Computed values

Task: estimate the HSE result for Cd2Hg3Te5 (R3m) (-1% biaxial strain in the (0001) plane).
Answer: calculated E$_{g}$^dir 0.410 eV

Task: estimate the B3LYP result for Al3 As3 Bi1 In1 (No. 38).
Answer: calculated E$_{g}$^dir 1.209 eV

Task: estimate the HSE12 result for a freestanding sheet of As1 Ga1 Si1 Te1 (two layers, turned 180°, Te over Si).
Answer: calculated E$_{g}$^dir 1.703 eV

Q: What does BLYP give for Au1 N2 P1 (No. 122)?
A: The calculated E$_{g}$^dir is 1.139 eV.